{"compound": "Np2 Sc1 Te6 Tl3", "space_group": "#12", "method": "r2SCAN+rVV10", "unit cell volume (24 atoms) [Å³]": 821.0, "volume per atom [Å³]": 34.21}
{"compound": "Al1 B4 Fe4", "space_group": "#71", "method": "r2SCAN", "unit cell volume [Å³]": 155.2, "number of formula units Z": 2}
{"compound": "Fe1 Pt3", "space_group": "#12", "method": "PET-OMat-S (machine-learned potential)", "remark": "not the ground state", "unit-cell volume [Å³]": 115.7, "number of formula units Z": 2}
{"compound": "MoP", "space_group": "Cmcm", "method": "r2SCAN", "cell volume V [Å³]": 111.9, "number of atoms in the cell": 8}
{"compound": "ordered GaP0.8Sb0.2", "space_group": "#82", "method": "MACE-MPA-0 (machine-learned potential)", "conventional cell volume (20 atoms) [Å³]": 448.0}
{"compound": "Ag2 Ca1 Zn3", "space_group": "#191", "method": "r2SCAN", "unit cell volume (Z = 1) [Å³]": 110.4}
{"compound": "Ir1 P2", "space_group": "#14", "method": "SevenNet-l3i5 (machine-learned potential)", "cell volume V (Z = 4) [Å³]": 185.6}
{"compound": "Mg1 S1", "space_group": "#186", "method": "PBEsol", "conventional cell volume (Z = 4) [Å³]": 180.2, "volume per atom [Å³]": 22.53}
{"compound": "Ni2HfGa", "space_group": "Fm-3m", "method": "r2SCAN+rVV10", "unit-cell volume [Å³]": 216.3, "number of atoms in the cell": 16}
{"compound": "C7H3F2N", "space_group": "#11", "method": "HSE06+D3(BJ)", "cell volume V (26 atoms) [Å³]": 304.5}
{"compound": "Gd2 La1 O1 Sn1", "space_group": "#123", "method": "SevenNet-0 (machine-learned potential)", "remark": "not the ground state", "conventional cell volume (5 atoms) [Å³]": 120.2}
{"compound": "Cl6 Pb1 Si1", "space_group": "#225", "method": "HSE06", "volume of the unit cell [Å³]": 1051, "number of atoms in the cell": 32}
{"compound": "Cu3In", "space_group": "I4/mmm", "method": "r2SCAN", "volume of the conventional unit cell (8 atoms) [Å³]": 110.5, "volume per atom [Å³]": 13.82}
{"compound": "NiAs-type ZrTe", "method": "PBE", "volume of the conventional unit cell [Å³]": 96.84, "number of atoms in the cell": 4}
{"compound": "O2 Si1", "space_group": "#20", "method": "PET-OMat-S (machine-learned potential)", "unit cell volume [Å³]": 374.9, "number of formula units Z": 8, "volume per atom [Å³]": 15.62}
{"compound": "C3 N1", "space_group": "#166", "method": "r2SCAN+rVV10", "volume of the conventional unit cell (hexagonal axes, 24 atoms) [Å³]": 197.5}
{"compound": "Co1 P1 Ru1", "space_group": "#129", "method": "r2SCAN", "conventional cell volume [Å³]": 75.72, "number of formula units Z": 2}
{"compound": "Ba1 Bi2 In2", "space_group": "#194", "method": "r2SCAN", "unit cell volume (10 atoms) [Å³]": 381.8}
{"compound": "Al1 In1 N4 Sc2", "space_group": "#8", "method": "PBE", "unit cell volume [Å³]": 178.9, "number of formula units Z": 2}
{"compound": "spinel-type LiNiO2", "method": "PET-OMat-S (machine-learned potential)", "unit-cell volume [Å³]": 554.2, "number of atoms in the cell": 64}
{"compound": "O6 Ra2 Se1 Zn1", "space_group": "#225", "method": "r2SCAN", "cell volume V [Å³]": 537.3, "number of formula units Z": 4}
{"compound": "Zr2Ta2C3", "space_group": "C2/m", "method": "HSE03", "unit-cell volume (Z = 2) [Å³]": 187.4}
{"compound": "Sn2TaMoO6", "space_group": "Fm-3m", "method": "r2SCAN+U", "unit-cell volume (Z = 4) [Å³]": 533.2}
{"compound": "Sn7C", "space_group": "Pm", "method": "MACE-MPA-0 (machine-learned potential)", "cell volume [Å³]": 240.9, "number of atoms in the cell": 8, "volume per atom [Å³]": 30.11}
{"compound": "CoF3", "space_group": "I4/mcm", "method": "HSE06", "volume of the unit cell (Z = 4) [Å³]": 220.8}
{"compound": "B2PSb", "space_group": "R3m", "method": "PBEsol", "volume of the conventional unit cell (hexagonal axes, Z = 3) [Å³]": 175.4}
{"compound": "Li2HfTa", "space_group": "Pmm2", "method": "PET-OMAD-S (machine-learned potential)", "volume of the unit cell [Å³]": 74.12, "number of atoms in the cell": 4}
{"compound": "La3 O6 Y1", "space_group": "#6", "method": "PBEsol", "unit cell volume [Å³]": 152.9, "number of atoms in the cell": 10}
{"compound": "F1 H3 Si1", "space_group": "#36", "method": "r2SCAN+D4", "conventional cell volume (Z = 4) [Å³]": 267.0}
{"compound": "Mn3 Sn1", "space_group": "#223", "method": "PBEsol", "remark": "not the ground state", "volume of the conventional unit cell [Å³]": 104.7, "number of formula units Z": 2}
{"compound": "Al4 Ca1 Zn3", "space_group": "#123", "method": "LDA", "conventional cell volume [Å³]": 141.2, "number of atoms in the cell": 8, "volume per atom [Å³]": 17.65}
{"compound": "InAl3P2As2", "space_group": "Pmm2", "method": "GFN1-xTB (tight binding)", "cell volume [Å³]": 181.2, "number of formula units Z": 1}